DFT results

InBi (space group P4/nmm) was studied in r²SCAN+rVV10, where its unit cell volume (Z = 2) equals 122.0 Å³. Within DFT (r2SCAN), cubic BaTiO₃ is found to have a cell volume (Z = 1) of 63.71 Å³. NaBaP (space group P6̄2m, No. 189) was studied in r²SCAN+rVV10, where its unit cell volume equals 252.5 Å³ and its number of atoms in the cell equals 9. Within revTPSS, Ti₄CuAg (space group P4/mmm, No. 123) is found to have a unit cell volume of 95.04 Å³ and a number of formula units Z of 1. rock-salt AlP (space group Fm3̄m, No. 225) was studied in DFT (r2SCAN), where its unit cell volume equals 128.4 Å³, its number of atoms in the cell equals 8 and its volume per atom equals 16.05 Å³. Within r²SCAN+rVV10, GeSiN₂S (space group P1̄, No. 2) is found to have a volume of the unit cell of 594.8 Å³ and a number of formula units Z of 8. BaCa₂CuSi₂O₈ (space group P3̄m1, No. 164) was studied in DFT (PBEsol), where its unit-cell volume equals 172.1 Å³ and its number of atoms in the cell equals 14. Within r²SCAN+rVV10, Sr₂SnSe₃ (space group Pnma, No. 62) is found to have a conventional cell volume (Z = 4) of 711.8 Å³. Within DFT (r2SCAN), K2Pb2O3 (space group I213) is found to have a conventional cell volume (28 atoms) of 602.3 Å³. Within B3LYP, In₈SnSi₇O₂₈ (space group Cm, No. 8) is found to have a conventional cell volume of 1110 Å³, a number of formula units Z of 2 and a volume per atom of 12.61 Å³. Within vdW-DF-cx, SrS (space group P63/mmc) is found to have a unit-cell volume (Z = 2) of 110.0 Å³. Within DFT (PBEsol), Pt (space group Fm-3m) is found to have a cell volume V (4 atoms) of 60.25 Å³. Within r²SCAN+D3(BJ)-ATM+SOC, YInS₃ (space group Cmc2₁, No. 36) is found to have a cell volume V of 518.3 Å³ and a number of atoms in the cell of 20. Sn3Te4 (space group R-3m) was studied in DFT (r2SCAN), where its volume of the unit cell (hexagonal axes, Z = 3) equals 689.0 Å³. CaRu2Se5 (space group Pca21) was studied in DFT (r2SCAN), where its conventional cell volume (Z = 8) equals 1295 Å³. Within DFT (r2SCAN), TiMoCo₆ (space group P6̄m2, No. 187) is found to have a unit cell volume (8 atoms) of 89.06 Å³. Within hybrid DFT (HSE06), SrSnSe₂ (space group Cm, No. 8) is found to have a unit cell volume of 238.8 Å³ and a number of formula units Z of 2. Within DFT (r2SCAN), Na₃FeSn₃S₈ (space group R3̄m, No. 166) is found to have a unit cell volume (hexagonal axes, Z = 3) of 987.3 Å³ and a volume per atom of 21.94 Å³. Within DFT (LDA), PdNiGe (space group P4/nmm, No. 129) is found to have a unit-cell volume (Z = 2) of 78.11 Å³. Within hybrid DFT (HSE06), D022 TiAl3 (space group I4/mmm) is found to have a volume of the unit cell (8 atoms) of 125.0 Å³. Within rVV10, C₈H₁₂O₄ (space group P1̄, No. 2) is found to have a unit cell volume of 190.0 Å³ and a number of formula units Z of 1. Zr₄Pd₅In (space group P4/mmm, No. 123) was studied in DFT (PBEsol), where its cell volume V equals 180.2 Å³ and its number of formula units Z equals 1. Within DFT (r2SCAN), FrAuH₃ (space group I4/mmm, No. 139) is found to have a unit cell volume of 397.4 Å³ and a number of atoms in the cell of 20. Within DFT (PBEsol), Al₃PAs₂ (space group I4̄m2, No. 119) is found to have a conventional cell volume of 264.8 Å³ and a number of atoms in the cell of 12. KNaSe (space group Pnma, No. 62) was studied in MACE-MPA-0 (machine-learned potential), where its volume of the conventional unit cell (12 atoms) equals 343.5 Å³. Within r²SCAN+U, Sr₂MnHfO₆ (space group I4/m, No. 87) is found to have a unit cell volume (20 atoms) of 245.4 Å³. Within hybrid DFT (HSE06), MoPt2Au (space group P4/mmm) is found to have a unit cell volume (Z = 1) of 62.64 Å³. Within BLYP, KEuPSe₄ (space group P2₁/m, No. 11) is found to have a volume of the conventional unit cell (14 atoms) of 467.9 Å³. WGe3O8 (space group Immm) was studied in PET-OMAD-S (machine-learned potential), where its cell volume V (24 atoms) equals 242.8 Å³. Within r²SCAN+rVV10, ordered Sn₀.₅Si₀.₅F₃ (space group C2/c, No. 15) is found to have a volume of the conventional unit cell (32 atoms) of 392.0 Å³. Ba₄Ti₃O₁₀ (space group I4/mmm, No. 139) was studied in DFT (PBEsol), where its cell volume (Z = 2) equals 460.5 Å³. Within DFT (PBEsol), Cs₂KAc₃Te₆ (space group C2/m, No. 12) is found to have a cell volume (24 atoms) of 1037 Å³.